First-principles data

Q: What does a fit to the RPA's screening (on r2SCAN's bands) give for BaGa2As2 (P21/c)?
A: The inverse screening radius is 1.18 Å⁻¹.